First-principles data

* LiNi₂ (Pnma), same cell size and shape as MgNi₂: PBEsol+DMFT electronic heat capacity coefficient γ 49.80 mJ/(mol K²)
* YTi2Ir3 (P4/mmm): r2SCAN meta-GGA energy above hull 33 meV/atom, cohesive energy 6.75 eV/atom, states at Fermi level 0.24 per eV per atom, unenhanced Sommerfeld coefficient 3.36 mJ/(mol K²), density 12.77 g/cm³, formation energy with spin-orbit coupling -0.928 eV/atom
* ScTiAu₄Al₂ (P4/mmm): r2SCAN meta-GGA energy above hull 41 meV/atom, cohesive energy 4.31 eV/atom, states at Fermi level 0.31 per eV per atom, unenhanced Sommerfeld coefficient 5.76 mJ/(mol K²), density 11.41 g/cm³, formation energy with spin-orbit coupling -0.633 eV/atom
* Cu3Au-type Pd₃Sn: DFT (PBEsol) mean linear thermal expansion coefficient at 300 K 12.03 10⁻⁶/K, mean Grüneisen parameter at 300 K 2.552, heat capacity at constant pressure at 300 K 98.76 J/(mol K), entropy at 298.15 K 151.28 J/(mol K) [experiment: linear thermal expansion coefficient 12.8 10⁻⁶/K (293 K)]